Calculated properties

orthorhombic YSeS (Immm), n-type carriers; HSE06 + SOC; maximum PF/τ at 300 K 44 ×10¹⁰ W/(m K² s); maximum PF/τ at 600 K 91 ×10¹⁰ W/(m K² s); maximum PF/τ at 900 K 120 ×10¹⁰ W/(m K² s)
trigonal KAu3S2 (P-3m1); SevenNet-0 (machine-learned potential) (remark: without LO-TO splitting); top zone-centre optical mode 338 cm-1